Computed values

r²SCAN with HSE06 band edges gives gallium on the strontium site (Ga_Sr) in strontium gallium tantalate (Sr2GaTaO6) [I4/m] a transition level ε(+/-) measured from the VBM of 2.91 eV and a transition level ε(+/-) measured down from the CBM of 2.75 eV.

r²SCAN+rVV10 with HSE06 band edges gives selenium incorporated on the sulfur sublattice (Se_S) in Tl3SbS3 [R3m] (remark: further charges may be stable) a transition level ε(2+/0) measured from the VBM of 0.00 eV and a transition level ε(2+/0) measured down from the CBM of 1.93 eV.